Computed values

| Compound | Space group | Method | Result |
|---|---|---|---|
| HgSnTeO6 | P-31c, trigonal | HSE06 hybrid DFT | calculated smallest valence-to-conduction band separation at the same k-point 2.11 eV; calculated SOC-corrected band gap 2.00 eV; calculated spin-orbit-corrected direct band-gap energy 2.05 eV |
| Sr7CaMnFe7O24 | R3m, rhombohedral | r2SCAN+U | net magnetization 0.80 T; spin polarization at the Fermi level 72 % |
| SrMg2As2 (10-11) (P-3m1)/BeO (10-10) (P6_3mc) heterojunction | - | r2SCAN+rVV10 with HSE06 band edges | hole barrier from SrMg2As2 into BeO 4.77 eV; electron barrier from BeO into SrMg2As2 -2.97 eV |
| AgIrCl6 | C2 | r2SCAN+rVV10 | convex hull distance ΔE_hull 0.0 meV/atom; atomisation energy per atom 2.98 eV per atom; mass density 4.52 g/cm^3; energy of formation including the spin-orbit interaction -0.658 eV per atom |